First-principles data

Within r2SCAN+rVV10, a-Zr₀.₄₈Al₀.₃₁Hf₀.₂₁O₁.₈₄₅ (remark: a learned potential made the glass) is found to have a Born effective charge averaged over Al atoms of 3.01 e, a Born effective charge averaged over Hf atoms of 4.93 e, a Born effective charge averaged over O atoms of -2.36 e and a Born effective charge averaged over Zr atoms of 4.98 e.
Within r2SCAN+rVV10, a-Si₀.₆₃Ca₀.₁₄Zn₀.₁₂Zr₀.₁₁O₁.₇₄ (remark: a learned potential made the glass) is found to have a Born effective charge averaged over Ca atoms of 2.39 e, a Born effective charge averaged over O atoms of -1.78 e, a Born effective charge averaged over Si atoms of 3.23 e, a Born effective charge averaged over Zn atoms of 2.04 e and a Born effective charge averaged over Zr atoms of 4.40 e.
Within r2SCAN+rVV10, a-Ta₀.₆₃Ga₀.₃₇O₂.₁₃ (remark: a learned potential made the glass) is found to have a Born effective charge averaged over Ga atoms of 3.28 e, a Born effective charge averaged over O atoms of -2.25 e and a Born effective charge averaged over Ta atoms of 5.67 e.
Within r2SCAN+rVV10, a-In₀.₆Sn₀.₃Zn₀.₁O₁.₆ (remark: a learned potential made the glass) is found to have a Born effective charge averaged over In atoms of 3.30 e, a Born effective charge averaged over O atoms of -2.12 e, a Born effective charge averaged over Sn atoms of 4.02 e and a Born effective charge averaged over Zn atoms of 2.20 e.
Within r2SCAN+rVV10, amorphous Pb50Zr50 oxide (remark: a learned potential made the glass) is found to have a Born effective charge averaged over O atoms of -2.64 e, a Born effective charge averaged over Pb atoms of 2.94 e and a Born effective charge averaged over Zr atoms of 5.02 e.
Within r2SCAN+rVV10, a-Zr₀.₅₅Hf₀.₂₁Ba₀.₁₇Sc₀.₀₇O₁.₇₉₅ (remark: a learned potential made the glass) is found to have a Born effective charge averaged over Ba atoms of 2.83 e, a Born effective charge averaged over Hf atoms of 4.76 e, a Born effective charge averaged over O atoms of -2.50 e, a Born effective charge averaged over Sc atoms of 3.75 e and a Born effective charge averaged over Zr atoms of 4.96 e.
a-Sn₀.₇₆Mg₀.₂₄O₁.₇₆ was studied in r2SCAN+rVV10 (remark: a learned potential made the glass), where its Born effective charge averaged over Mg atoms equals 2.16 e, its Born effective charge averaged over O atoms equals -2.03 e and its Born effective charge averaged over Sn atoms equals 4.02 e.
amorphous Ta56Ti44 oxide was studied in r2SCAN+rVV10 (remark: a learned potential made the glass), where its Born effective charge averaged over O atoms equals -2.56 e, its Born effective charge averaged over Ta atoms equals 6.37 e and its Born effective charge averaged over Ti atoms equals 5.17 e.
Within r2SCAN+rVV10, a-Si₀.₆₄La₀.₂₂Mg₀.₀₈K₀.₀₆O₁.₇₂ (remark: a learned potential made the glass) is found to have a Born effective charge averaged over K atoms of 1.22 e, a Born effective charge averaged over La atoms of 3.87 e, a Born effective charge averaged over Mg atoms of 2.03 e, a Born effective charge averaged over O atoms of -1.83 e and a Born effective charge averaged over Si atoms of 3.22 e.
a-SiBOxNy (Si:B = 69:31, O:N = 85:15) was studied in r2SCAN+rVV10 (remark: a learned potential made the glass; the cells have voids), where its Born effective charge averaged over B atoms equals 2.08 e, its Born effective charge averaged over N atoms equals -1.86 e, its Born effective charge averaged over O atoms equals -1.61 e and its Born effective charge averaged over Si atoms equals 3.17 e.
Within r2SCAN+rVV10, a-Al₀.₅₈Si₀.₂₈Ca₀.₁₄O₁.₅₇ (remark: a learned potential made the glass) is found to have a Born effective charge averaged over Al atoms of 2.69 e, a Born effective charge averaged over Ca atoms of 2.38 e, a Born effective charge averaged over O atoms of -1.75 e and a Born effective charge averaged over Si atoms of 3.10 e.
Within r2SCAN+rVV10, amorphous Sb28Ge21Si6Te45 (remark: a learned potential made the glass) is found to have a Born effective charge averaged over Ge atoms of 1.58 e, a Born effective charge averaged over Sb atoms of 1.64 e, a Born effective charge averaged over Si atoms of 1.55 e and a Born effective charge averaged over Te atoms of -1.95 e.
Within r2SCAN+rVV10, a-SiLaBOxNy (Si:La:B = 65:30:5, O:N = 85:15) (remark: a learned potential made the glass) is found to have a Born effective charge averaged over B atoms of 2.13 e, a Born effective charge averaged over La atoms of 3.97 e, a Born effective charge averaged over N atoms of -2.26 e, a Born effective charge averaged over O atoms of -1.97 e and a Born effective charge averaged over Si atoms of 3.23 e.
Within r2SCAN+rVV10, a-Sn₀.₆₁Ge₀.₂₅In₀.₁₄O₁.₉₃ (remark: a learned potential made the glass) is found to have a Born effective charge averaged over Ge atoms of 3.73 e, a Born effective charge averaged over In atoms of 3.45 e, a Born effective charge averaged over O atoms of -2.04 e and a Born effective charge averaged over Sn atoms of 4.13 e.
a-HfAlLaOxNy (Hf:Al:La = 76:18:6, O:N = 76:24) was studied in r2SCAN+rVV10 (remark: a learned potential made the glass), where its Born effective charge averaged over Al atoms equals 2.95 e, its Born effective charge averaged over Hf atoms equals 4.81 e, its Born effective charge averaged over La atoms equals 4.22 e, its Born effective charge averaged over N atoms equals -3.04 e and its Born effective charge averaged over O atoms equals -2.52 e.
Within r2SCAN+rVV10, a-Ge₂₃S₂₄Sb₂₉Se₂₄ (remark: a learned potential made the glass) is found to have a Born effective charge averaged over Ge atoms of 2.24 e, a Born effective charge averaged over S atoms of -2.18 e, a Born effective charge averaged over Sb atoms of 1.59 e and a Born effective charge averaged over Se atoms of -1.87 e.
Within r2SCAN+rVV10, a-HfAlYOxNy (Hf:Al:Y = 56:24:20, O:N = 83:17) (remark: a learned potential made the glass) is found to have a Born effective charge averaged over Al atoms of 2.92 e, a Born effective charge averaged over Hf atoms of 4.72 e, a Born effective charge averaged over N atoms of -2.93 e, a Born effective charge averaged over O atoms of -2.43 e and a Born effective charge averaged over Y atoms of 3.91 e.
Within r2SCAN+rVV10, amorphous Si oxynitride with 11% N (remark: a learned potential made the glass; the cells have voids) is found to have a Born effective charge averaged over N atoms of -1.86 e, a Born effective charge averaged over O atoms of -1.66 e and a Born effective charge averaged over Si atoms of 3.20 e.
Within r2SCAN+rVV10, a-Se₀.₅Ge₀.₂₅Te₀.₂₅ (remark: a learned potential made the glass) is found to have a Born effective charge averaged over Ge atoms of 2.43 e, a Born effective charge averaged over Se atoms of -1.21 e and a Born effective charge averaged over Te atoms of 0.06 e.
Within r2SCAN+rVV10, a-Al₀.₄₇Si₀.₂₁Hf₀.₁₉Ti₀.₁₃O₁.₇₆₅ (remark: a learned potential made the glass) is found to have a Born effective charge averaged over Al atoms of 2.92 e, a Born effective charge averaged over Hf atoms of 4.66 e, a Born effective charge averaged over O atoms of -1.99 e, a Born effective charge averaged over Si atoms of 3.38 e and a Born effective charge averaged over Ti atoms of 4.23 e.
Within r2SCAN+rVV10, amorphous Zr77Ti23 oxide (remark: a learned potential made the glass) is found to have a Born effective charge averaged over O atoms of -2.59 e, a Born effective charge averaged over Ti atoms of 4.82 e and a Born effective charge averaged over Zr atoms of 5.28 e.
a-Si–C–N–H (22 at.% Si, 18 at.% C, 21 at.% N and 39 at.% H, mass density 2.007 g cm⁻³) was studied in r2SCAN+rVV10 (remark: a learned potential made the glass), where its Born effective charge averaged over C atoms equals -0.62 e, its Born effective charge averaged over H atoms equals -0.02 e, its Born effective charge averaged over N atoms equals -2.32 e and its Born effective charge averaged over Si atoms equals 2.73 e.
a-As₂₀S₃₂Sb₂₂Se₂₆ was studied in r2SCAN+rVV10 (remark: a learned potential made the glass), where its Born effective charge averaged over As atoms equals 1.74 e, its Born effective charge averaged over S atoms equals -1.89 e, its Born effective charge averaged over Sb atoms equals 3.11 e and its Born effective charge averaged over Se atoms equals -1.66 e.
Within r2SCAN+rVV10, a-In₀.₆₄Ga₀.₃₆O₁.₅ (remark: a learned potential made the glass) is found to have a Born effective charge averaged over Ga atoms of 2.97 e, a Born effective charge averaged over In atoms of 3.26 e and a Born effective charge averaged over O atoms of -2.10 e.
Within r2SCAN+rVV10, a-La₀.₆₁Al₀.₃₉O₁.₅ (remark: a learned potential made the glass) is found to have a Born effective charge averaged over Al atoms of 2.65 e, a Born effective charge averaged over La atoms of 4.00 e and a Born effective charge averaged over O atoms of -2.32 e.
a-Ta₀.₆La₀.₂₃Al₀.₁₇O₂.₁ was studied in r2SCAN+rVV10 (remark: a learned potential made the glass), where its Born effective charge averaged over Al atoms equals 3.15 e, its Born effective charge averaged over La atoms equals 4.39 e, its Born effective charge averaged over O atoms equals -2.34 e and its Born effective charge averaged over Ta atoms equals 5.63 e.
a-SiAlOxNy (Si:Al = 66:34, O:N = 35:65) was studied in r2SCAN+rVV10 (remark: a learned potential made the glass), where its Born effective charge averaged over Al atoms equals 2.80 e, its Born effective charge averaged over N atoms equals -2.35 e, its Born effective charge averaged over O atoms equals -2.00 e and its Born effective charge averaged over Si atoms equals 3.23 e.
Within r2SCAN+rVV10, a-SiMgOxNy (Si:Mg = 68:32, O:N = 60:40) (remark: a learned potential made the glass) is found to have a Born effective charge averaged over Mg atoms of 2.08 e, a Born effective charge averaged over N atoms of -2.19 e, a Born effective charge averaged over O atoms of -1.86 e and a Born effective charge averaged over Si atoms of 3.13 e.
a-Ti₀.₃Nb₀.₂₇Zr₀.₂₄Si₀.₁₉O₂.₁₃₅ was studied in r2SCAN+rVV10 (remark: a learned potential made the glass), where its Born effective charge averaged over Nb atoms equals 5.99 e, its Born effective charge averaged over O atoms equals -2.41 e, its Born effective charge averaged over Si atoms equals 3.94 e, its Born effective charge averaged over Ti atoms equals 4.89 e and its Born effective charge averaged over Zr atoms equals 5.46 e.
a-Hf₀.₈₅Zr₀.₁₅O₂ was studied in r2SCAN+rVV10 (remark: a learned potential made the glass), where its Born effective charge averaged over Hf atoms equals 5.05 e, its Born effective charge averaged over O atoms equals -2.53 e and its Born effective charge averaged over Zr atoms equals 5.10 e.
Within r2SCAN+rVV10, a-Sn₀.₅₄In₀.₄₆O₁.₇₇ (remark: a learned potential made the glass) is found to have a Born effective charge averaged over In atoms of 3.34 e, a Born effective charge averaged over O atoms of -2.11 e and a Born effective charge averaged over Sn atoms of 4.07 e.
Within r2SCAN+rVV10, a-Si₀.₅₈Al₀.₄₂O₁.₇₉ (remark: a learned potential made the glass) is found to have a Born effective charge averaged over Al atoms of 2.65 e, a Born effective charge averaged over O atoms of -1.65 e and a Born effective charge averaged over Si atoms of 3.17 e.